DFT results

- ScSb3S6 (space group P21/m): HSE06 + SOC undoped electrical conductivity over relaxation time along the best-conducting direction at 900 K 0.0018 ×10¹⁸ per Ω m s, undoped electrical conductivity normalised by relaxation time τ (second principal axis, 900 K) 0.0017 ×10¹⁸ per Ω m s, undoped conductivity-to-relaxation-time ratio in the third most conductive principal direction at 900 K 0.00055 ×10¹⁸ per Ω m s
- V2O3F3 (space group P1): r²SCAN+U E above hull 21 meV/atom, density 3.46 g/cm3
- Cu2ZnGaTe4 (space group I-4), under uniaxial strain of -1% in the [100] direction: HSE calculated band-gap energy 0.00 eV
- Na4OsO5 (space group I4): r²SCAN + SOC (remark: may be wrong, to judge by measurements) magnetocrystalline anisotropy constant -51.1 MJ/m³, E_MAE -38 meV per magnetic atom, spin magnetisation 0.19 T
- monoclinic Ni3Sn4(001)/cubic BaSnO3(100) stack: r²SCAN+rVV10 closest atomic contact across the interface 2.06 angstrom, interfacial dipole 0.541 eV
- RbZn4As3 (space group R-3m): r²SCAN E above hull 20 meV/atom, atomization energy per atom 2.28 eV per atom, density 5.26 g/cm3
- KGeVTe3 (space group P21/m): r²SCAN + SOC V orbital moment for magnetization along the b axis -0.009 μB
- amorphous W56Cu39P5: r²SCAN (remark: a learned potential made the glass; some cells are partly ordered) Kubo-Greenwood resistivity at room temperature 157 micro-ohm cm
- Y2Ru3Ga (space group R-3m): r²SCAN plasma frequency 4.03 eV, Fermi velocity vF (rms) 4.31 ×10⁵ m/s, ρ·λ 13.9 ×10⁻¹⁶ Ω m², minimum unscreened plasma frequency 3.92 eV, Drude plasma energy (maximum over directions) 4.24 eV, resistivity–mean free path product along the best axis 13.9 ×10⁻¹⁶ Ω m²
- Mn3Hf(SeO3)8 (space group P-1): HSE ΔEf -1.20 eV per atom
- BaTaSbO6 (space group P-31c): r²SCAN hole Fröhlich parameter αh 4.43, Eb (hole polaron) 262 meV, average longitudinal optical (LO) phonon energy 55 meV
- Rb2Ag2ZrSe3S (space group P1): HSE calculated lowest direct bandgap 3.01 eV, calculated electronic band gap Eg with SOC included 2.65 eV
- Cd2ZnTe2Se (space group Cmc21), Li-for-Zn substitution: r²SCAN+rVV10 with HSE06 band edges (0/1−) CTL above the VBM 0.06 eV, (0/1−) CTL below the CBM 1.69 eV
- Ag2P2O7 (space group C2/c): r²SCAN EFG Vzz (P) 5.60 ×10²¹ V/m², (Vxx − Vyy)/Vzz at the P site 0.59
- Sr6ScCr(BO3)6 (space group R-3): r²SCAN+U EFG Vzz (B) 2.70 ×10²¹ V/m², (Vxx − Vyy)/Vzz at the B site 0.18, B quadrupolar coupling constant CQ (absolute value) 2.65 MHz, highest nuclear quadrupole resonance frequency of boron 1.33 MHz
- MnSbSe4 (space group C2/m), absolute temperature 300 K: r²SCAN+rVV10 median heat-carrier speed in the most thermally conductive direction 1.8 km/s, median lifetime of the phonons responsible for heat conduction along the easiest heat-flow direction 16 ps
- InGa5NPSb4 (space group Pmm2): r²SCAN ΔEf -0.19 eV per atom
- Sc3AgAl2 (space group P4/mmm): r²SCAN mean atoms-in-molecules (AIM) charge on Sc 1.37 e, mean atoms-in-molecules (AIM) charge on Ag -1.36 e, mean atoms-in-molecules (AIM) charge on Al -1.37 e
- BiZrO4 (space group P-1): r²SCAN modulus of elasticity in shear 47 GPa, modulus of elasticity 125 GPa
- Cm2Ti2O5S2 (space group I4/mmm): r²SCAN total magnetic moment 0.00 μB per formula unit
- Y4Pt2Ag (space group R-3m): r²SCAN minimum Y–Pt interatomic distance 2.93 angstrom, minimum Y–Ag interatomic distance 3.05 angstrom
- C12H22CoO6 (space group P-1): r²SCAN+rVV10 E above hull 140 meV/atom, atomization energy per atom 4.46 eV per atom, density 1.53 g/cm3
- orpiment (arsenic trisulfide), P-for-S substitution, site 4e, (x, y, z) = (0.17, 0.1, 0.15), μ limit with the lowest defect E_form: r²SCAN+rVV10 with HSE06 band edges formation energy (charge +1, Fermi level at VBM) 1.29 eV, formation energy (charge 0, Fermi level at VBM) 1.80 eV, formation energy (charge -1, Fermi level at VBM) 3.05 eV
- CuCoBrCl3 (space group P1): r²SCAN+U+rVV10 shifted to the HSE06 gap n(589 nm) at 45° from c 2.00, refractive index for 589 nm light polarised at an angle of 21° to the a-axis 2.15, RI at 589 nm (vibration direction 27° from b) 2.25